Formula	Space group	Functional	Result
LaCoTeO₆	P312	r2SCAN+U	density of states effective mass for electrons 8.5 mₑ; CB effective density of states at room temperature 6.2e+20 cm⁻³; energy offset of the second conduction band from the first 0.17 eV; valence-band hole effective mass 4.6 mₑ; hole DOS mass m_dh 6.4 mₑ; hole effective density of states (Nv) at room temperature 4.1e+20 cm⁻³
AgPtO₂	C2/m	r²SCAN	density of states effective mass for electrons 0.96 mₑ; CB effective density of states at room temperature 2.4e+19 cm⁻³; energy offset of the second conduction band from the first 0.94 eV; valence-band hole effective mass 0.72 mₑ; hole DOS mass m_dh 1.2 mₑ; hole effective density of states (Nv) at room temperature 3.4e+19 cm⁻³
ordered CaGe₀.₅Si₀.₅N₂	I-4	r²SCAN	density of states effective mass for electrons 0.38 mₑ; CB effective density of states at room temperature 5.8e+18 cm⁻³; energy offset of the second conduction band from the first 0.37 eV; valence-band hole effective mass 1.9 mₑ; hole DOS mass m_dh 3.4 mₑ; hole effective density of states (Nv) at room temperature 1.6e+20 cm⁻³
RaLa2Br8	C2/m	r2SCAN+rVV10	density of states effective mass for electrons 45 mₑ; CB effective density of states at room temperature 7.7e+21 cm⁻³; energy offset of the second conduction band from the first 0.00 eV; valence-band hole effective mass 2.4 mₑ; hole DOS mass m_dh 4.9 mₑ; hole effective density of states (Nv) at room temperature 2.7e+20 cm⁻³
Ra₂UZrO₆	Fm-3m	r2SCAN+U	density of states effective mass for electrons 3.9 mₑ; CB effective density of states at room temperature 1.9e+20 cm⁻³; ΔE to next CB (same spin) 0.00 eV; valence-band hole effective mass 5.4 mₑ; hole DOS mass m_dh 5.2 mₑ; hole effective density of states (Nv) at room temperature 2.9e+20 cm⁻³
AcCuTeO₆	P312	r²SCAN	density of states effective mass for electrons 11 mₑ; CB effective density of states at room temperature 9e+20 cm⁻³; ΔE to next CB (same spin) 0.07 eV; valence-band hole effective mass 7.2 mₑ; hole DOS mass m_dh 12 mₑ; hole effective density of states (Nv) at room temperature 1.1e+21 cm⁻³
Cs₃KOBr₂	Immm	r2SCAN+rVV10	density of states effective mass for electrons 0.41 mₑ; CB effective density of states at room temperature 6.5e+18 cm⁻³; energy offset of the second conduction band from the first 0.75 eV; valence-band hole effective mass 1.0 mₑ; hole DOS mass m_dh 4.3 mₑ; hole effective density of states (Nv) at room temperature 2.3e+20 cm⁻³
IrP₃O₉	Cc	r²SCAN	density of states effective mass for electrons 6.4 mₑ; CB effective density of states at room temperature 4.1e+20 cm⁻³; energy offset of the second conduction band from the first 0.00 eV; valence-band hole effective mass 9.6 mₑ; hole DOS mass m_dh 9.0 mₑ; hole effective density of states (Nv) at room temperature 6.8e+20 cm⁻³
LaY₇O₁₂	C2/c	r²SCAN	density of states effective mass for electrons 0.63 mₑ; CB effective density of states at room temperature 1.2e+19 cm⁻³; energy offset of the second conduction band from the first 0.24 eV; valence-band hole effective mass 4.3 mₑ; hole DOS mass m_dh 9.5 mₑ; hole effective density of states (Nv) at room temperature 7.3e+20 cm⁻³
C₈H₂₄O₄P₂S	P4₂/nmc	r2SCAN+rVV10	density of states effective mass for electrons 4.6 mₑ; CB effective density of states at room temperature 2.4e+20 cm⁻³; energy offset of the second conduction band from the first 0.00 eV; hole DOS mass m_dh 36 mₑ; hole effective density of states (Nv) at room temperature 5.4e+21 cm⁻³; energy separation between the two highest valence bands 0.00 eV
ScVIr₂Sb₂	Pmn2₁	r²SCAN	density of states effective mass for electrons 1.9 mₑ; CB effective density of states at room temperature 6.7e+19 cm⁻³; energy offset of the second conduction band from the first 0.00 eV; valence-band hole effective mass 0.86 mₑ; hole DOS mass m_dh 1.8 mₑ; hole effective density of states (Nv) at room temperature 6e+19 cm⁻³
pyrochlore Lu2V2O7	Fd-3m	r2SCAN+U	density of states effective mass for electrons 0.57 mₑ; CB effective density of states at room temperature 1.1e+19 cm⁻³; ΔE to next CB (same spin) 0.00 eV; separation between the spin-up and spin-down conduction band minima 1.00 eV; valence-band hole effective mass 6.3 mₑ; hole DOS mass m_dh 15 mₑ